[r2SCAN] Ra2BiO4 (I4/mmm): unit-cell volume (14 atoms) = 270.1 Å³
[r2SCAN] TaHfSc2N4 (P4/mmm): unit cell volume (Z = 1) = 88.64 Å³
[PBE] rhombohedral lanthanum manganite: conventional cell volume (hexagonal axes, Z = 6) = 365.5 Å³
[LDA] Ti2V3Fe (R-3m): unit cell volume (hexagonal axes) = 239.4 Å³, number of formula units Z = 3, volume per atom = 13.30 Å³
[PBEsol] Pd2Hf (P6/mmm): cell volume V = 49.76 Å³, number of atoms in the cell = 3, volume per atom = 16.59 Å³
[r2SCAN] HfIr3B2 (P6/mmm): volume of the unit cell (6 atoms) = 76.98 Å³
[PET-OMat-S (machine-learned potential)] BiZr2Y2Sb (Cmcm): cell volume V (Z = 4) = 624.3 Å³, volume per atom = 26.01 Å³
[N12] HfZrIn (I4mm): volume of the unit cell = 130.8 Å³, number of formula units Z = 2, volume per atom = 21.79 Å³
[r2SCAN] Rh8Mo (C2/m): cell volume V = 249.8 Å³, number of formula units Z = 2
[optB88-vdW] V3TiRh2 (P4mm): conventional cell volume (6 atoms) = 84.22 Å³
[HISS+SOC] TiPSe (Immm): conventional cell volume (Z = 4) = 193.2 Å³
[r2SCAN+rVV10] In2CuBr3 (Cmcm): cell volume V (24 atoms) = 695.3 Å³, volume per atom = 28.97 Å³
[PBEsol] AuPt3Ti3ScGe4 (Pmm2): unit cell volume = 214.7 Å³, number of formula units Z = 1
[SevenNet-l3i5 (machine-learned potential)] AgCoV4 (P4/mmm): unit cell volume (Z = 1) = 81.18 Å³
[PBEsol] Al5N3As2 (C2): cell volume = 285.9 Å³, number of formula units Z = 2
[PET-OMAD-S (machine-learned potential)] NbTaSi (P3m1): cell volume V = 51.79 Å³, number of formula units Z = 1, volume per atom = 17.26 Å³